Calculated properties

## GaHF₂ in P4/mmm, no. 123
MS2 results
conventional cell volume (4 atoms): 50.64 Å³

## Sc₅Pt₂Bi in C2/c, no. 15
r²SCAN results
volume of the conventional unit cell: 686.7 Å³
number of atoms in the cell: 32

## Heusler Mn₂VAl in Fm-3m, no. 225
r2SCANh results
volume of the unit cell: 231.5 Å³
number of formula units Z: 4
volume per atom: 14.47 Å³

## Fr₂AgGaF₆ in Fm-3m, no. 225
r²SCAN results
conventional cell volume: 705.6 Å³
number of formula units Z: 4

## RbAc2CuTeS3 in Cmcm
r²SCAN results
unit cell volume (32 atoms): 1018 Å³

## C₇H₃F₂N in P2₁/m, no. 11
rVV10 results
cell volume V: 292.5 Å³
number of atoms in the cell: 26

## LaNiCuSi₂ in P4/nmm, no. 129
PET-OMat-S (machine-learned potential) results
conventional cell volume: 166.1 Å³
number of formula units Z: 2

## Cd₂ZnTe₃ in R3m, no. 160
rev-vdW-DF2 results
volume of the conventional unit cell (hexagonal axes): 595.8 Å³
number of formula units Z: 3

## TaAlGe in I4mm
HSE06 results
conventional cell volume: 97.06 Å³
number of atoms in the cell: 6

## In₂GaTe₂S in P4mm, no. 99
LDA results
unit cell volume: 159.5 Å³
number of atoms in the cell: 6

## Sc6SnGeN in F-43m
MS-B86bl results
volume of the unit cell (36 atoms): 709.0 Å³

## HfGe2WO8 in Cmm2
MACE-MPA-0 (machine-learned potential) results
cell volume V (24 atoms): 266.0 Å³

## CePt₃B in Pm-3m, no. 221
PBEsol results
conventional cell volume: 81.38 Å³
number of atoms in the cell: 5

## Co₂FeGa in Fm-3m, no. 225
r²SCAN results
cell volume (16 atoms): 182.1 Å³

## NbWRhAl in P4mm, no. 99
r²SCAN results
unit cell volume: 62.05 Å³
number of formula units Z: 1
volume per atom: 15.51 Å³

## Fe2P-type Mn2P in P-62m
r²SCAN results
cell volume: 112.0 Å³
number of formula units Z: 3
volume per atom: 12.44 Å³

## TiNb₂Sb in P4₂/mmc, no. 131
r2SCAN+D3(BJ)-ATM+SOC results
volume of the unit cell (8 atoms): 143.7 Å³

## MgPd2Sb in Fm-3m
r²SCAN results
volume of the conventional unit cell: 273.4 Å³
number of formula units Z: 4
volume per atom: 17.09 Å³

## ZrCu2Cd in Fm-3m
r²SCAN results
cell volume V (16 atoms): 256.0 Å³

## Nb₂O₃F₃ in C2/c, no. 15
r²SCAN results
volume of the conventional unit cell: 500.2 Å³
number of atoms in the cell: 32

## monoclinic Cu₂SiS₃
PET-OMat-S+D3(BJ) (machine-learned potential) results
conventional cell volume (Z = 4): 409.5 Å³

## YMn₃Ga₄O₁₂ in Im-3, no. 204
r2SCAN+rVV10 results
remark: not the ground state
cell volume V (Z = 2): 394.6 Å³
volume per atom: 9.866 Å³

## KNa₄CuO₃ in P4mm, no. 99
r²SCAN results
unit cell volume: 140.9 Å³
number of atoms in the cell: 9

## HfTa3C2As2 in P3m1
r²SCAN results
cell volume V (Z = 1): 116.1 Å³